According to r2SCAN+rVV10, Ba₆PoSe₅ (C2/m) has a Po-site Vzz of -0.70 ×10²¹ V/m² and a Po-site field-gradient asymmetry parameter of 0.13.
According to r2SCAN+rVV10, RbInI₄ (R3c) has a Rb-site Vzz of -2.02 ×10²¹ V/m², a Rb-site field-gradient asymmetry parameter of 0.62, a magnitude of e²qQ/h at the Rb site of 6.53 MHz, a highest-frequency Rb NQR line of 3.47 MHz, an In-site Vzz of -2.53 ×10²¹ V/m² and an In-site field-gradient asymmetry parameter of 0.92.
At the r2SCAN+U level, Cs₂NpBr₄F₂ (C2/m) shows a Cs-site Vzz of 4.07 ×10²¹ V/m², a Cs-site field-gradient asymmetry parameter of 0.39, a magnitude of e²qQ/h at the Cs site of 0.337 MHz, a highest-frequency Cs NQR line of 0.071 MHz, a Br-site Vzz of 11.7 ×10²¹ V/m² and a Br-site field-gradient asymmetry parameter of 0.54.
According to r2SCAN+U, MnVF5·2H2O (Imma) has a H-site Vzz of 3.79 ×10²¹ V/m², a H-site field-gradient asymmetry parameter of 0.14, a magnitude of e²qQ/h at the H site of 0.262 MHz and a highest-frequency H NQR line of 0.205 MHz.
At the r2SCAN+U level, LiUCl₄ (I4₁/a) shows a Li-site Vzz of 0.069 ×10²¹ V/m², a Li-site field-gradient asymmetry parameter of 0.00, a magnitude of e²qQ/h at the Li site of 0.066 MHz, a highest-frequency Li NQR line of 0.033 MHz, a Cl-site Vzz of -5.36 ×10²¹ V/m² and a Cl-site field-gradient asymmetry parameter of 0.28.
At the r²SCAN level, ScRuPdAl (Pmmm) shows a Sc-site Vzz of -1.93 ×10²¹ V/m², a Sc-site field-gradient asymmetry parameter of 0.44, a magnitude of e²qQ/h at the Sc site of 10.3 MHz, a highest-frequency Sc NQR line of 2.16 MHz, a Ru-site Vzz of 7.59 ×10²¹ V/m² and a Ru-site field-gradient asymmetry parameter of 0.27.
According to r²SCAN, Mo₂Pt₉Zn (P4/mmm) has a Mo-site Vzz of -0.89 ×10²¹ V/m², a Mo-site field-gradient asymmetry parameter of 0.00, a magnitude of e²qQ/h at the Mo site of 0.474 MHz, a highest-frequency Mo NQR line of 0.142 MHz, a Zn-site Vzz of 0.84 ×10²¹ V/m² and a Zn-site field-gradient asymmetry parameter of 0.00.
According to r²SCAN, NbRuRhIr (Pmmm) has a Rh-site Vzz of -1.98 ×10²¹ V/m² and a Rh-site field-gradient asymmetry parameter of 0.38.
At the r2SCAN+rVV10 level, CeInTe2 (R-3m) shows an In-site Vzz of -0.58 ×10²¹ V/m², an In-site field-gradient asymmetry parameter of 0.01, a magnitude of e²qQ/h at the In site of 10.8 MHz, a highest-frequency In NQR line of 1.80 MHz, a Te-site Vzz of 4.76 ×10²¹ V/m² and a Te-site field-gradient asymmetry parameter of 0.00.
According to r²SCAN, TaNiRuZn (I-4m2) has a Zn-site Vzz of 0.12 ×10²¹ V/m², a Zn-site field-gradient asymmetry parameter of 0.00, a magnitude of e²qQ/h at the Zn site of 0.364 MHz and a highest-frequency Zn NQR line of 0.109 MHz.
At the r2SCAN+rVV10 level, vacancy-ordered double perovskite Cs₂RuBr₆ shows a Cs-site Vzz of -1.26 ×10²¹ V/m², a Cs-site field-gradient asymmetry parameter of 0.54, a magnitude of e²qQ/h at the Cs site of 0.104 MHz, a highest-frequency Cs NQR line of 0.022 MHz, a Ru-site Vzz of 20.6 ×10²¹ V/m² and a Ru-site field-gradient asymmetry parameter of 0.01.
According to r²SCAN, CaNi₂As₂ (I4/mmm) has a Ca-site Vzz of -0.59 ×10²¹ V/m², a Ca-site field-gradient asymmetry parameter of 0.00, a magnitude of e²qQ/h at the Ca site of 0.585 MHz, a highest-frequency Ca NQR line of 0.125 MHz, a Ni-site Vzz of 1.68 ×10²¹ V/m² and a Ni-site field-gradient asymmetry parameter of 0.01.